Calculated properties

crystal	symmetry	theory	result
tetragonal Y2Ni3IrGe4	P-4m2	r²SCAN	density of states at the Fermi energy including spin-orbit interaction 0.44 per eV per atom
tetragonal NiAu4Zn3	P4/mmm	r²SCAN	density of states at the Fermi energy including spin-orbit interaction 0.36 per eV per atom
orthorhombic V12Pt3Si	Pmmm	r²SCAN	density of states at the Fermi energy including spin-orbit interaction 1.11 per eV per atom; cohesion energy calculated with SO coupling 5.24 eV per atom
trigonal Ba4Te2I3	P-3m1	r2SCAN+rVV10	density of states at the Fermi energy including spin-orbit interaction 0.21 per eV per atom
orthorhombic La2Ir5Ge3	Ibam	r²SCAN	density of states at the Fermi energy including spin-orbit interaction 0.61 per eV per atom
WFeB4	P-6m2	r²SCAN	density of states at the Fermi energy including spin-orbit interaction 0.23 per eV per atom; cohesion energy calculated with SO coupling 6.34 eV per atom
Sc6PtAs2S3	C2/m	r²SCAN	density of states at the Fermi energy including spin-orbit interaction 0.54 per eV per atom
BaIr2B2	Fddd	r²SCAN	density of states at the Fermi energy including spin-orbit interaction 0.23 per eV per atom
monoclinic Ni2HfSe3	P21/m	r2SCAN+rVV10	density of states at the Fermi energy including spin-orbit interaction 0.52 per eV per atom
hexagonal Ti6CuTe2	P-62m	r²SCAN	density of states at the Fermi energy including spin-orbit interaction 0.52 per eV per atom
orthorhombic Ni2AuSn	Pmmn	r²SCAN	density of states at the Fermi energy including spin-orbit interaction 0.51 per eV per atom
Co3TeO8	R-3m	r2SCAN+U+rVV10	density of states at the Fermi energy including spin-orbit interaction 0.04 per eV per atom
hexagonal Hf3RhAu2Al3	P-62m	r²SCAN	density of states at the Fermi energy including spin-orbit interaction 0.41 per eV per atom
tetragonal Hg2GePo4	I-4	r2SCAN+rVV10	density of states at the Fermi energy including spin-orbit interaction 0.07 per eV per atom
monoclinic Ca8Cu2Au	Cm	r²SCAN	density of states at the Fermi energy including spin-orbit interaction 0.81 per eV per atom
tetragonal Ta2Au	I4/mmm	r²SCAN	density of states at the Fermi energy including spin-orbit interaction 0.55 per eV per atom
tetragonal Sr2Au3GaSn4	P-4m2	r²SCAN	density of states at the Fermi energy including spin-orbit interaction 0.31 per eV per atom
tetragonal YThPt6	P4/mmm	r²SCAN	density of states at the Fermi energy including spin-orbit interaction 0.38 per eV per atom
rhombohedral Rb2GaTe3O12	R-3m	r²SCAN	density of states at the Fermi energy including spin-orbit interaction 0.33 per eV per atom
orthorhombic Mg6ZrSn	Amm2	r²SCAN	density of states at the Fermi energy including spin-orbit interaction 0.42 per eV per atom
VFeIrPt	Pmmm	r²SCAN	density of states at the Fermi energy including spin-orbit interaction 0.49 per eV per atom; cohesion energy calculated with SO coupling 5.67 eV per atom
orthorhombic MnNi3Pt4	Pmma	r²SCAN	density of states at the Fermi energy including spin-orbit interaction 0.83 per eV per atom; cohesion energy calculated with SO coupling 4.93 eV per atom
monoclinic NiPtBi4	P2/m	r2SCAN+rVV10	density of states at the Fermi energy including spin-orbit interaction 0.57 per eV per atom
monoclinic Ta2Rh4Zn3	C2/m	r²SCAN	density of states at the Fermi energy including spin-orbit interaction 0.35 per eV per atom; cohesion energy calculated with SO coupling 5.03 eV per atom